Calculated properties

CsCuC2 (P42/mmc) by DFT (r2SCAN) => ab-plane hole mass 0.96 m₀, hole effective mass along the c axis 6.5 m₀
Ba2MgBiSb (Cmc2_1), point defect C_Sb, optimal growth conditions for forming the defect by r2SCAN+rVV10 with HSE06 band edges => defect formation energy at the valence band maximum (q = +1) 3.38 eV, defect formation energy at the valence band maximum (q = 0) 3.57 eV, defect formation energy at the valence band maximum (q = -1) 4.25 eV